1. amorphous Fe57Si17B14Ni12: r2SCAN (remark: a learned potential made the glass) vibrational entropy at 300 K 2.97 k_B per atom, vibrational zero-point energy 48.8 meV per atom
2. a-Ge24As36Te40 (at.%): r²SCAN+rVV10 (remark: a learned potential made the glass) vibrational entropy at 300 K 5.15 k_B per atom, vibrational zero-point energy 24.2 meV per atom
3. a-Si0.76La0.24O0.788N0.728: r²SCAN+rVV10 (remark: a learned potential made the glass) vibrational entropy at 300 K 1.80 k_B per atom, vibrational zero-point energy 95.7 meV per atom
4. a-(La2O3)0.313(Al2O3)0.214(HfO2)0.26(SiO2)0.214: r²SCAN+rVV10 (remark: a learned potential made the glass) vibrational entropy at 300 K 2.41 k_B per atom, vibrational zero-point energy 72.4 meV per atom